| compound | space group | case | functional | remark | result | expt. |
|---|---|---|---|---|---|---|
| 3R-tungsten(IV) sulfide | R3m, no. 160 | - | hybrid DFT (HSE06) | - | theoretical E$_{g}$^dir 2.32 eV | smallest direct gap 2.06 eV (3R, 77 K, A exciton transition energy, exciton binding not added) |
| 3C-carborundum | F$\bar{4}$3m, no. 216 | $\mathrm{Hf_{Si}}$ center, defect formation energy minimized over growth conditions | r2SCAN with HSE06 band edges | - | formation energy at the VBM for charge state 0 3.27 eV | - |
| C$_{6}$H$_{2}$Ag$_{2}$N$_{2}$O$_{4}$ | P4$_{3}$, no. 78 | - | r2SCAN+rVV10 | - | switching energy barrier ΔE (upper limit) 200 meV per atom; upper bound on the polar well depth 181 meV per atom; upper limit on the intrinsic ferroelectric switching field E$_{sw}$ 204 MV/cm; energy of the nonpolar reference structure relative to the polar phase 181 meV per atom | - |
| NH4Sb(PO4)F·H2O | P-1 | - | r2SCAN+rVV10 | - | effective electron mass at 5° to the b* axis 0.98 mₑ; electron effective mass m* along a direction tilted 10° from the reciprocal axis a* 1.1 mₑ; electron effective mass at 8° from the c axis 1.3 mₑ | - |
| Sr2SiTe2Se2 | P21/m | - | r2SCAN+rVV10 | - | vibrational contribution to the free energy at 50 K 25 meV per atom; vibrational contribution to the free energy at 100 K 18 meV per atom; vibrational contribution to the free energy at 200 K -10 meV per atom; vibrational contribution to the free energy at 298 K -48 meV per atom; vibrational contribution to the free energy at 600 K -208 meV per atom; vibrational contribution to the free energy at 1000 K -480 meV per atom | - |
| Zn$_{2}$VO$_{3}$(PO$_{4}$) | Cm, no. 8 | electron transport | r2SCAN + spin-orbit coupling | The electrons are so heavy that they may hop rather than move in bands, which the calculation assumes | maximum PF/τ at 300 K 9.1 ×10¹⁰ W/(m K² s); maximum PF/τ at 600 K 14 ×10¹⁰ W/(m K² s); maximum PF/τ at 900 K 15 ×10¹⁰ W/(m K² s) | - |
| Ba$_{2}$AgGa | P2$_{1}$/m, no. 11 | - | DFT (r2SCAN) | - | Im ε$_{inter}$ at ħω = 0.5 eV 52; Im ε$_{inter}$ at ħω = 0.75 eV 43; Im ε$_{inter}$ at ħω = 1 eV 22; Im ε$_{inter}$ at ħω = 1.25 eV 21; Im ε$_{inter}$ at ħω = 1.5 eV 19; Im ε$_{inter}$ at ħω = 2 eV 13 | - |
| Sc$_{6}$Au$_{2}$CO | Fm$\bar{3}$m, no. 225 | - | DFT (r2SCAN) | - | d$_{NN}$(Sc–C) 2.19 angstrom; d$_{NN}$(Sc–O) 2.22 angstrom; d$_{NN}$(Sc–Au) 3.12 angstrom | - |
| GaAl3P4 | P-43m | V on Ga's site | r2SCAN with HSE06 band edges | - | zero-phonon line for electron capture in charge state +1 1.98 eV; d$_{FC}$ (electron capture, initial charge state +1) 0.18 eV; mean phonon energy ħω for electron capture at q = +1 46 meV; lower limit of the Huang-Rhys parameter for electron capture at q = +1 3.8; classical activation energy for non-radiative electron capture by a centre of charge +1 4.55 eV; emission peak energy for radiative electron capture in charge state +1 1.80 eV | - |
| Ba$_{2}$Ni$_{2}$In | R$\bar{3}$m, no. 166 | at a pressure of 4 GPa | HSEsol | - | cell volume per atom 28 Å³/atom | - |
| LaBrI2 | Cmcm | +3% biaxial strain in the (010) plane, other dimensions held | r2SCAN+D3(BJ) | - | E$_{strain}$ 14.00 meV per atom; direction-averaged in-plane stress σ$_{ip}$ (positive for tension) 1.870 GPa | - |
| CsMgInF6 | Imma | - | DFT (r2SCAN) | - | Cs-site V$_{zz}$ -1.77 ×10²¹ V/m²; EFG asymmetry (Cs) 0.02; magnitude of C$_{Q}$(Cs) 0.147 MHz; highest nuclear quadrupole resonance frequency of cesium 0.032 MHz; Mg-site V$_{zz}$ -1.55 ×10²¹ V/m²; EFG asymmetry (Mg) 0.02 | - |
| Y$_{3}$Sc$_{7}$O$_{14}$ | Amm2, no. 38 | - | DFT (r2SCAN) | - | magnetic moment per atom 0.0 μB per atom | - |
| Ba2CrNpO6 | Fm-3m | - | r2SCAN+U | - | average partial charge on barium by Bader partitioning 1.58 e; average partial charge on chromium by Bader partitioning 1.88 e; average partial charge on neptunium by Bader partitioning 2.61 e; average partial charge on oxygen by Bader partitioning -1.28 e | - |
| Ti$_{6}$SiC$_{2}$F$_{6}$ | P$\bar{3}$1m, no. 162 | - | r2SCAN+rVV10 | - | unit-cell parameter a 5.512 angstrom; unit-cell edge length c 6.881 angstrom; D$_{calc}$ 4.158 g/cm^3; avg. NN distance r$_{NN}$ 2.067 angstrom | - |
| Ba(AsF$_{6}$)(BF$_{4}$) | Pnma, no. 62 | (100)-oriented surface, terminated by 3 F over F, As and 3 F, from the bulk band edges | hybrid DFT (HSE06) | - | valence band maximum below the vacuum level 12.3 eV | - |
| Cu$_{4}$HfTe$_{4}$ | I$\bar{4}$2m, no. 121 | - | r2SCAN+rVV10 | - | formation energy relative to the convex hull 54 meV per atom; cohesive energy 4.02 eV atom⁻¹; D$_{calc}$ 7.19 g/cm^3; DFT+SOC formation energy -0.325 eV atom⁻¹ | - |
| NbNi$_{2}$Si$_{2}$ | I4/mmm, no. 139 | - | a learned potential, on a structure that the potential relaxed and DFT didn't | - | volume after relaxation with a machine-learning interatomic potential instead of DFT 12.71 Å³/atom; formation energy from a machine-learning potential on its own relaxed structure without DFT relaxation -0.581 eV atom⁻¹; ML-potential decomposition energy (negative if stable, structure relaxed by the potential and not by DFT) 50 meV per atom | - |
| Ru2Rh5Pt5 | C2/m | - | DFT (r2SCAN) | - | Ru-site V$_{zz}$ -1.33 ×10²¹ V/m²; EFG asymmetry (Ru) 0.87; magnitude of C$_{Q}$(Ru) 14.8 MHz; highest nuclear quadrupole resonance frequency of ruthenium 3.99 MHz | - |
| ZrAgCd | Pnma, no. 62 | - | DFT (r2SCAN) | - | theoretical bandgap 0.0 eV | - |
| Zr2MoAl3 | R-3m | - | DFT (r2SCAN) | - | μ_Zr 0.12 Bohr magnetons; μ_Mo -0.04 Bohr magnetons | - |
| MgGa$_{3}$ZrN$_{5}$ | R3m, no. 160 | - | DFT (r2SCAN) | - | D$_{calc}$ 5.50 g/cm^3; energy above the lowest-energy combination of other phases 65 meV per atom; cohesive energy 4.96 eV atom⁻¹ | - |
| calcite-type scandium orthoborate | R$\bar{3}$c, no. 167 | $\mathrm{Ge_{B}}$ center, defect formation energy minimized over growth conditions | r2SCAN with HSE06 band edges | further charges may be stable | formation energy at the VBM for charge state +1 -1.88 eV; formation energy at the VBM for charge state 0 2.72 eV; formation energy at the VBM for charge state -1 6.91 eV | - |
| MnScInS$_{3}$ | Pnma, no. 62 | - | DFT (r2SCAN) | - | Mn 3d PDOS per atom integrated over occupied states 5.3; Mn 3d-band center vs. VBM (occupied states) -3.17 eV; Sc 3d PDOS per atom integrated over occupied states 1.6; In 5s PDOS per atom integrated over occupied states 1.6; In 5s-band center vs. VBM (occupied states) -3.71 eV; In 5p PDOS per atom integrated over occupied states 1.4 | - |